DFT results

Conduction electrons in orthorhombic K₂PdAs₂ in Cmcm, #63 was studied in HSE06 with spin–orbit coupling, where its highest power factor over relaxation time (300 K) equals 32 ×10¹⁰ W/(m K² s), its highest power factor over relaxation time (600 K) equals 61 ×10¹⁰ W/(m K² s) and its highest power factor over relaxation time (900 K) equals 86 ×10¹⁰ W/(m K² s).

Electrons in C9H9Br2CuN2 in C2/m was studied in HSE06 with spin–orbit coupling (remark: The electrons are so heavy that they may hop rather than move in bands, which the calculation assumes), where its highest power factor over relaxation time (300 K) equals 4.9 ×10¹⁰ W/(m K² s), its highest power factor over relaxation time (600 K) equals 7.1 ×10¹⁰ W/(m K² s) and its highest power factor over relaxation time (900 K) equals 8.1 ×10¹⁰ W/(m K² s).